r2SCAN+U run on Li3WF7 (No. 160) finished: conventional cell volume (hexagonal axes, 33 atoms) = 391.1 Å³
r²SCAN run on ScNb3N4 (Pm-3m) finished: conventional cell volume = 86.16 Å³, number of atoms in the cell = 8
PET-OMAD-S (machine-learned potential) run on Ge3Sn (P21/m) finished: conventional cell volume = 205.2 Å³, number of formula units Z = 2
GGA-PBE run on rhombohedral Cr2Se3 (No. 148) finished: conventional cell volume (hexagonal axes) = 614.1 Å³, number of atoms in the cell = 30
GGA-PBE run on K2PtS2 (No. 71) finished: conventional cell volume = 249.7 Å³, number of formula units Z = 2
r²SCAN run on V6CN2 (No. 162) finished: conventional cell volume (Z = 1) = 94.42 Å³
GGA-PBEsol run on Li2HgBr4 (Pc) finished: conventional cell volume (14 atoms) = 398.6 Å³
HSE06+D3 run on HfSbSiSe6 (No. 2) finished: conventional cell volume = 896.4 Å³, number of atoms in the cell = 36, volume per atom = 24.90 Å³